DFT results

Crystal	Symmetry	Theory	Result
Cd(HSO4)2	P21/c	r²SCAN+rVV10	exfoliation energy 24.8 meV/Å²; exfoliation energy 43 meV/atom; exfoliation energy without relaxing the layer 54.1 meV/Å²; layer ionisation energy 7.86 eV; layer electron affinity 2.61 eV
Bi₂CaF₁₂	P1̄	r²SCAN and r²SCAN+rVV10	static dielectric constant 5.9
Cu3Au2Al2	C2/m	r2SCAN	interband ε2 (3 eV) 11; interband ε2 (5 eV) 6.0
Ba3Sn2Ge4	C2/m	r2SCAN	states at the Fermi level per eV per atom of its element (Ba 5d) 0.064; states at the Fermi level per eV per atom of its element (Sn 5s) 0.006; states at the Fermi level per eV per atom of its element (Sn 5p) 0.035; states at the Fermi level per eV per atom of its element (Ge 4s) 0.013; states at the Fermi level per eV per atom of its element (Ge 4p) 0.046
CrIr₆Ti	P6̄m2	r2SCAN	magnetic moment 0.00 μB per atom
Cs₃O₈PuY₃	R3̄m	HSE06	theoretical band gap 3.19 eV
Pd₄Zn₃	R3̄	r2SCAN	volume 14.1 Å³ per atom
AgCa₂P	P2₁/m	r²SCAN shifted to the HSE06 gap	refractive index at long wavelengths 3.83; electronic permittivity 14.7; refractive index at 589 nm 3.42; birefringence at long wavelengths 0.458; birefringence at 589 nm 1.746; onset of direct absorption at 1 per μm 0.82 eV
KLi6PtO6	R-3m	r2SCAN	states at Fermi level with spin-orbit coupling 0.19 per eV per atom; cohesive energy with spin-orbit coupling 4.02 eV/atom
LiNb13O33	C2/m	r2SCAN	mean Bader basin volume (Li) 5.0 Å³; mean Bader basin volume (Nb) 9.4 Å³; mean Bader basin volume (O) 15.6 Å³
CdF₆MoTl₂	Fm3̄m	r²SCAN+U	electrons per atom (filled shells, Tl 6s) 1.9; band centre from the Fermi level (filled shells, Tl 6s) -6.32 eV; electrons per atom (filled shells, Tl 6p) 0.6; band centre from the Fermi level (filled shells, Tl 6p) -4.97 eV; electrons per atom (filled shells, Cd 4d) 10; band centre from the Fermi level (filled shells, Cd 4d) -9.83 eV
C₁₂H₁₄N₂NiO₈	P1̄	r²SCAN+rVV10	effective density of valence states at 300 K 6.9e+20 per cm³; distance to the next valence band of its spin 0.00 eV; distance to the valence top of the other spin 0.27 eV